orthorhombic TiNbGe₂Si₂ (space group F222)
functional: PBEsol+DMFT
electronic heat capacity coefficient γ: 4.296 mJ/(mol K²)

tetragonal RhGa₄ (space group P-42₁c)
functional: PBEsol+DMFT
electronic heat capacity coefficient γ: 3.630 mJ/(mol K²)